At the DFT (PBEsol) level, MgTeSe4 (space group P2/c) shows a lowest optical phonon at the zone centre (negative if imaginary) of 42.54 cm⁻¹.
At the MACE-MPA-0 (machine-learned potential) level, dititanium nitride (space group P-3m1) ([11-20], [1-100] shear strain component = +3.6%) shows a lowest optical phonon at the zone centre (negative if imaginary) of 181.4 cm⁻¹.
According to DFT (r2SCAN), YLuV2O8 (space group I-4) (on the lattice of LuInV2O8) has a lowest optical phonon at the zone centre (negative if imaginary) of 135.6 cm⁻¹.
At the PET-OMat-S (machine-learned potential) level, In9CuAg2 (space group C2/m) (remark: doubtful: it relaxed to a cell whose proportions differ from the given one's by over 8%) shows a lowest optical phonon at the zone centre (negative if imaginary) of -35.40 cm⁻¹.
At the DFT (r2SCAN) level, Re2NbZr (space group P4/mmm) ([100], [001] shear strain component = +2.25%) shows a lowest optical phonon at the zone centre (negative if imaginary) of 125.6 cm⁻¹.
According to MACE-MPA-0 (machine-learned potential), MoAg2Cu (space group I4/mmm) has a lowest optical phonon at the zone centre (negative if imaginary) of 114.3 cm⁻¹.
At the r²SCAN+D3(BJ) level, In3N2 (space group R-3m) shows a lowest optical phonon at the zone centre (negative if imaginary) of 80.18 cm⁻¹.
According to DFT (PBEsol), CrB (space group Cmcm) (+2.4% shear strain between [100] and [010]) has a lowest optical phonon at the zone centre (negative if imaginary) of 285.0 cm⁻¹.
At the hybrid DFT (HSE06) level, Al2Pt4TiSc (space group P4/mmm) shows a lowest optical phonon at the zone centre (negative if imaginary) of -44.36 cm⁻¹.
At the DFT (r2SCAN) level, Ga3Ni2Co (space group P4/mmm) (under 4 GPa) shows a lowest optical phonon at the zone centre (negative if imaginary) of 115.0 cm⁻¹.
At the DFT (r2SCAN) level, PdRb2H6 (space group Fm-3m) (ε = +1.6% along [110], all other strain components zero) shows a lowest optical phonon at the zone centre (negative if imaginary) of 73.56 cm⁻¹, a mean electronic relative permittivity of 2.637 and a long-wavelength refractive index (mean over directions) of 1.624.
According to PET-OMat-S (machine-learned potential), Mo2Ru3Ni (space group P3m1) (+0.75% shear strain between [11-20] and [1-100]) has a lowest optical phonon at the zone centre (negative if imaginary) of 65.99 cm⁻¹.
According to DFT-LDA, SnSeTe (space group P-3m1) has a lowest optical phonon at the zone centre (negative if imaginary) of 37.63 cm⁻¹.
At the DFT (PBEsol) level, niobium disilicide (space group Cmcm) ((001) in-plane biaxial strain of +2.4%) shows a lowest optical phonon at the zone centre (negative if imaginary) of 87.26 cm⁻¹.
At the r²SCAN+D3(BJ) level, GaIn3Se2S2 (space group R3m) ((0001) in-plane biaxial strain of +2%) shows a lowest optical phonon at the zone centre (negative if imaginary) of 20.19 cm⁻¹.
At the PET-OMat-S (machine-learned potential) level, VNb4TaC3 (space group P3m1) shows a lowest optical phonon at the zone centre (negative if imaginary) of 49.83 cm⁻¹.
According to hybrid DFT (HSE06), MoWO5 (space group I4mm) has a lowest optical phonon at the zone centre (negative if imaginary) of 67.04 cm⁻¹.
According to MACE-MPA-0 (machine-learned potential), NbTaRb2O6 (space group Imm2) has a lowest optical phonon at the zone centre (negative if imaginary) of 66.74 cm⁻¹.
According to vdW-DF2, Ca2HgI4 (space group R-3m) has a lowest optical phonon at the zone centre (negative if imaginary) of 14.71 cm⁻¹.
According to DFT (r2SCAN), CaGeN (space group P4/nmm) (+3% uniaxial strain along [001]) has a lowest optical phonon at the zone centre (negative if imaginary) of 124.9 cm⁻¹.
At the DFT (PBEsol) level, Ba2FrF5 (space group I4/mmm) (cell parameters taken from FrPb2F5) shows a lowest optical phonon at the zone centre (negative if imaginary) of -81.52 cm⁻¹, a mean electronic relative permittivity of 2.675, a long-wavelength refractive index (mean over directions) of 1.635 and a birefringence (extraordinary less ordinary index) of -0.024.
At the SevenNet-l3i5 (machine-learned potential) level, Y3AlC (space group Pm-3m) shows a lowest optical phonon at the zone centre (negative if imaginary) of 101.9 cm⁻¹.
According to DFT (PBEsol), monoclinic wolframite scandium niobate has a lowest optical phonon at the zone centre (negative if imaginary) of 136.5 cm⁻¹, a mean electronic relative permittivity of 5.471 and a long-wavelength refractive index (mean over directions) of 2.339.
According to vdW-DF2, SnHfSe4 (space group P2/m) (cell parameters taken from HfTiSe4) has a lowest optical phonon at the zone centre (negative if imaginary) of 32.83 cm⁻¹.
According to DFT (PBEsol), Al2In2PSb3 (space group P3m1) has a lowest optical phonon at the zone centre (negative if imaginary) of 30.41 cm⁻¹.
At the PET-OMat-S (machine-learned potential) level, Ga3AuMg2 (space group Pmm2) (remark: doubtful: it relaxed to a cell whose proportions differ from the given one's by over 8%) shows a lowest optical phonon at the zone centre (negative if imaginary) of 38.73 cm⁻¹.
At the rVV10 level, SnZr2S2Se4 (space group P3m1) shows a lowest optical phonon at the zone centre (negative if imaginary) of 20.32 cm⁻¹.
According to DFT (PBEsol), Ba2NiAgAs2 (space group P-6m2) has a lowest optical phonon at the zone centre (negative if imaginary) of 64.36 cm⁻¹.
At the GAM level, RhCoZr2 (space group P4/mmm) shows a lowest optical phonon at the zone centre (negative if imaginary) of 119.3 cm⁻¹.
At the DFT (r2SCAN) level, CrCo2 (space group P63/mmc) shows a lowest optical phonon at the zone centre (negative if imaginary) of 86.92 cm⁻¹.
At the DFT (PBEsol) level, Ra2CdSeO6 (space group Fm-3m) shows a lowest optical phonon at the zone centre (negative if imaginary) of 96.74 cm⁻¹.
At the DFT (r2SCAN) level, Co2Ni3Ag (space group P4/mmm) (-0.75% biaxial strain in the (001) plane) shows a lowest optical phonon at the zone centre (negative if imaginary) of 83.62 cm⁻¹.